Calculated properties

compound & space group & functional & result \\
\hline
TaW$_2$Si$_6$ & C222, orthorhombic & DFT-r2SCAN & unit cell volume (18 atoms) 246.1 Å³ \\
zincblende gallium arsenide & F$\bar{4}$3m, cubic & DFT-PBEsol & unit cell volume (8 atoms) 181.4 Å³ \\
RuRh$_4$ & R$\bar{3}$m, rhombohedral & DFT-r2SCAN & unit cell volume (hexagonal axes, 15 atoms) 205.1 Å³ \\
CsInBiSb3 & Pnma & r2SCAN+rVV10 & unit cell volume (Z = 4) 923.5 Å³ \\
WHf$_3$O$_8$ & C2/m, monoclinic & DFT-PBEsol & unit cell volume 291.0 Å³; number of formula units Z 2 \\
WRhPt & Imm2, orthorhombic & DFT-r2SCAN & unit cell volume (Z = 2) 88.38 Å³ \\
In2NP & P-4m2 & MACE-MPA-0 (machine-learned potential) & unit cell volume 81.83 Å³; number of formula units Z 1 \\
Ag$_3$PS$_3$ & R3c, rhombohedral & DFT-PBEsol & unit cell volume (hexagonal axes) 840.9 Å³; number of atoms in the cell 42 \\